{"compound": "Ge2I6V", "space_group": "#12", "method": "r²SCAN", "net magnetic moment [μB/atom]": 0.33}
{"compound": "Mg4S2SeTe", "space_group": "#25", "method": "OFR2", "volume [Å³/atom]": 25.4}
{"compound": "N3Y2Zr", "space_group": "#164", "method": "r²SCAN", "elongation of the equilibrium shape": 1.01, "flatness of the equilibrium shape": 1, "share of the equilibrium shape on its main form of face [%]": 100, "mean surface energy of the equilibrium shape [J/m²]": 1.27, "formation energy of a 5 nm particle [eV per atom]": -1.808, "sphericity of the equilibrium shape": 0.81}
{"compound": "AcAt2H", "space_group": "#160", "method": "r2SCAN shifted to the HSE06 gap + SOC", "refractive index at 589 nm (across c)": 2.47, "refractive index at 589 nm (along c)": 2.50}